Calculated properties

Sc3Ga in Pm-3m | MACE-MPA-0 (machine-learned potential) | volume of the unit cell 85.14 Å³ | number of formula units Z 1
ZnBaNa2Sb2 in Pmc21 | r2SCAN+rVV10 | cell volume 352.6 Å³ | number of atoms in the cell 12 | volume per atom 29.38 Å³
Al4TeSeS2 in R3m | HSE06+D3(BJ) | volume of the unit cell (hexagonal axes) 566.6 Å³ | number of atoms in the cell 24 | volume per atom 23.61 Å³
Sn3Ge3Si2 in Pmm2 | DFT-PBEsol | volume of the unit cell 210.3 Å³ | number of formula units Z 1